DFT results

## GaMoNbSc (P4mm)
LDA results
formation energy: -0.3 eV/atom